Simulation summary

When Y3MnAu5 (R-3) is calculated with r2SCAN meta-GGA, the unit cell volume (hexagonal axes) is 1139 Å³ and the number of formula units Z is 6.

We ran r2SCAN+rVV10 on BeGeW2Te6 (P2_1) and found that its unit cell volume is 1066 Å³ and its number of atoms in the cell is 40.

We ran PET-MAD-S 1.6 (machine-learned potential) on Al3BAs4 (Cm) and found that its unit cell volume (16 atoms) is 327.2 Å³ and its volume per atom is 20.45 Å³.

We ran MACE-MPA-0 (machine-learned potential) on NiPtBi2 (P-3m1) and found that its unit cell volume (Z = 1) is 86.50 Å³ and its volume per atom is 21.63 Å³.

When Na3AlH6 (sodium hexahydroaluminate) (R-3) is calculated with GGA-PBEsol, the unit cell volume (hexagonal axes) is 338.7 Å³ and the number of atoms in the cell is 30.

We ran PET-OMAD-S (machine-learned potential) on BaMgCd (P-6m2) and found that its unit cell volume is 96.90 Å³ and its number of atoms in the cell is 3.

When BeCdZnTe2Se (C2) is calculated with PET-OMat-S+D3(BJ) (machine-learned potential), the unit cell volume (24 atoms) is 622.1 Å³.

When NbVB8 (C2/m) is calculated with DFT-LDA, the unit cell volume is 165.7 Å³, the number of formula units Z is 2 and the volume per atom is 8.283 Å³.

We ran r2SCAN+U on BiV2O6 (P-1) and found that its unit cell volume is 224.5 Å³, its number of formula units Z is 2 and its volume per atom is 12.47 Å³.

We ran r2SCAN meta-GGA on CdZnSSe (R3m) and found that its unit cell volume (hexagonal axes, 12 atoms) is 288.6 Å³ and its volume per atom is 24.05 Å³.

We ran r2SCAN+U+rVV10 on Cu8V7ReO32 (Cm) and found that its unit cell volume is 1034 Å³, its number of formula units Z is 2 and its volume per atom is 10.77 Å³.

When MgAu2Al (Fm-3m) is calculated with GGA-PBEsol, the unit cell volume (Z = 4) is 263.6 Å³.

We ran GGA-PBEsol on TlTaS2 (P6_3/mmc) and found that its unit cell volume (8 atoms) is 159.8 Å³.

We ran r2SCAN meta-GGA on Ta2CuPdAl2 (C2/m) and found that its unit cell volume is 178.9 Å³ and its number of formula units Z is 2.

We ran r2SCAN meta-GGA on SrCaPd2P2 (P-6m2) and found that its unit cell volume is 125.3 Å³ and its number of atoms in the cell is 6.

When ZrTi3O8 (C222) is calculated with GFN1-xTB (tight binding), the unit cell volume is 259.9 Å³, the number of formula units Z is 2 and the volume per atom is 10.83 Å³.

We ran GGA-PBEsol on BaSc2ZrO6 (P4/mmm) and found that its unit cell volume (10 atoms) is 126.8 Å³.

We ran GGA-PBEsol on YRuRhSn (F-43m) and found that its unit cell volume is 278.3 Å³ and its number of formula units Z is 4.

When Al2B3P5 (R3m) is calculated with PET-OMat-S (machine-learned potential), the unit cell volume (hexagonal axes) is 453.3 Å³ and the number of atoms in the cell is 30.

We ran r2SCAN meta-GGA on KBeP (C2/m) and found that its unit cell volume is 272.0 Å³ and its number of formula units Z is 4.

We ran optPBE-vdW on ZnIr2Sn2 (C2/m) and found that its unit cell volume (Z = 2) is 189.5 Å³.

When FeSnPb2O6 (R3) is calculated with r2SCAN+rVV10, the unit cell volume (hexagonal axes, 30 atoms) is 458.8 Å³.

We ran HSE06 hybrid DFT on orthorhombic perovskite strontium hafnium oxide (Pnma) and found that its unit cell volume (Z = 4) is 273.0 Å³.

We ran r2SCAN meta-GGA on MgZnBeO3 (Pna21) and found that its unit cell volume (Z = 4) is 235.9 Å³ and its volume per atom is 9.830 Å³.